Mg₁₂Zn₆Ga in R-3, No. 148 by DFT-r2SCAN → Zn-3d N(EF) per eV per Zn atom 0.006, Ga-4s N(EF) per eV per Ga atom 0.050, Ga-4p N(EF) per eV per Ga atom 0.53
α-CrF₄ in P4₂/mnm, No. 136 by r2SCAN+U+rVV10 → elastic tensor component C11 33.0 GPa, elastic tensor component C12 13.1 GPa, elastic tensor component C13 9.7 GPa, elastic tensor component C33 307 GPa, elastic tensor component C44 21.6 GPa, elastic tensor component C66 18.7 GPa
Al₅N₂P₂As in R3m, No. 160 by optB88-vdW → density of states within about 0.2 eV of the Fermi energy 0.041 states/eV per atom
SrGaPO in R3m, No. 160 by DFT-HSE06 → calculated band gap 2.62 eV
KTeOF3 in P21, (20-1) surface, ending in half a plane of F over K, Te, half a plane of F and O2F2, from the bulk band edges by DFT-HSE06 → surface ionization energy 7.93 eV
Mg₂Cd₃Ge₅P₁₀ in I-4, No. 82 by DFT-HSE06 → formation enthalpy -0.25 eV atom⁻¹
CoRhF₆ in C2, No. 5 by r2SCAN+U → density-of-states mass of conduction electrons 2.1 m_0, Nc at room temperature 7.7e+19 cm⁻³, ΔE to next CB (same spin) 2.26 eV, absolute energy difference between the majority- and minority-spin conduction band edges 2.10 eV, effective mass of a hole (m*h) 7.2 m_0, valence band DOS mass 8.8 m_0
RhRuTe₄ in P2₁/c, No. 14 by DFT-r2SCAN → Rh-4d N(EF) per eV per Rh atom 0.99, Ru-4d N(EF) per eV per Ru atom 0.75, Te-5s N(EF) per eV per Te atom 0.078, Te-5p N(EF) per eV per Te atom 0.37
Ba₃Bi₂O₆(110) surface in I4/mmm, No. 139 by DFT-r2SCAN (remark: perhaps lowered by a distortion) → surface energy γ 0.36 J/m2
LaZnB₅O₁₀(10-2) surface in P2₁/c, No. 14, outermost layer LaO, subsurface BO by DFT-r2SCAN → outward relaxation of surface La atoms relative to the slab center -0.28 angstrom, outward relaxation of surface O atoms relative to the slab center -0.13 angstrom
β-TiBr₃ by r2SCAN+U+rVV10 → elastic tensor component C11 24.1 GPa, elastic tensor component C12 5.8 GPa, elastic tensor component C13 4.2 GPa, elastic tensor component C33 66.5 GPa, elastic tensor component C44 5.1 GPa
C₁₆H₁₅N₃O₂S in P-1, No. 2 by r2SCAN+rVV10 → E_hull 256 meV/atom, cohesive energy Ec 4.98 eV atom⁻¹, calculated density 1.51 g/cm^3
Ca2PN3 in Cmce, (010) surface by DFT-r2SCAN → surface energy γ 0.89 J/m2
cubic Ge (110)/tetragonal CuGaSe₂ (110) stack by DFT-HSE06 (remark: this method missed its lab check) → conduction-band edge of Ge above that of CuGaSe₂ 0.22 eV
MoCl₆ in P-31m, No. 162 by r2SCAN+D3(BJ) → lattice constant a 5.999 angstrom, unit cell dimension c 5.516 angstrom, calculated density 2.981 g/cm^3, avg. NN distance rNN 2.294 angstrom
MgCrMn2B4 in Pmmm by DFT-r2SCAN → lattice constant a 2.858 angstrom, length of lattice vector b 2.893 angstrom, unit cell dimension c 8.661 angstrom, calculated density 5.320 g/cm^3, avg. NN distance rNN 1.969 angstrom